First-principles data

* La2Ru3Sn (R-3m): PBEsol density ρ 9.85 g/cm3, N(EF) 1.12 per eV per atom
* ZnS2 (P-42_1m): r2SCAN+rVV10 ΔHf -0.50 eV per atom
* ordered Ga0.25Al0.75As (P3m1): PW91 directionally averaged hole effective mass (harmonic mean) 0.213 m_e
* Hf2Pd (I4/mmm): r2SCAN+rVV10 density ρ 13.47 g/cm3, ΔE vs. competing phases -62 meV/atom, energy of cohesion 6.46 eV per atom, N(EF) 0.56 per eV per atom
* CaNb2N2 (P63/mmc): r2SCAN density ρ 6.19 g/cm3, ΔE vs. competing phases 67 meV/atom, energy of cohesion 6.02 eV per atom, N(EF) 0.24 per eV per atom
* Sc2O3 (R-3c), neutral O vacancy, 40-atom cell, O-rich: MACE-MPA-0 (machine-learned potential) defect formation energy 6.33 eV
* CaAg2Zn2 (I4/mmm): r2SCAN theoretical energy band gap 0.00 eV
* Li2SnO3 (C2/m): r2SCAN average electron effective mass 0.46 m_e
* CdAs2 (I4_122): HSE06 with spin-orbit coupling uniaxial spin fraction at the CB edge (HSE06) 86 %, HSE06 spin-splitting energy ΔE at the CBM 0.000 meV, bandgap calculated using HSE06 with SOC 0.92 eV, HSE06 VB-edge uniaxial spin fraction 95 %, spin splitting at the top of the valence band with the HSE06 hybrid functional 4 meV, CBM Rashba splitting coefficient calculated with HSE06 0.13 eV Å; vs experimental value: band gap = 1.0 eV (tetragonal)
* CsBi(SO4)2 (P-3): r2SCAN+rVV10 volume 16.6 A^3/atom
* CsNiF4 (Pmma): r2SCAN+U density ρ 4.80 g/cm3, ΔE vs. competing phases 57 meV/atom
* Rb2H2TeSe (Pm): r2SCAN ε_elec from r2SCAN 3.89
* EuTaN2 (Fd-3m): r2SCAN density ρ 11.77 g/cm3, energy of cohesion 6.28 eV per atom, N(EF) 0.41 per eV per atom
* NbReS2Se2 (Cm): PET-MAD-S 1.6 (machine-learned potential) (remark: doubtful: it includes the strain energy of another functional's geometry) ΔHf -0.81 eV per atom
* BeAlCrO4 (C2/m): PBE ΔHf -2.51 eV per atom
* CuMn2O4 (P2/m): r2SCAN+rVV10 (remark: the magnetic order is undecided) highest magnetic moment on any atom 3.28 μ_B, saturation magnetisation μ_0M_s 0.95 T, energy of the lowest non-ferromagnetic order relative to the ferromagnetic state 1 meV per magnetic atom